{"formula": "beta-LiGaO2", "xc": "DFT-HSE06", "total spin moment [μB per formula unit]": 0.00}
{"formula": "Rb6TiVO7", "sg": "Pc, no. 7", "xc": "PBE+U", "remark": "another spin order may be lower", "total spin moment [μB per formula unit]": 1.01}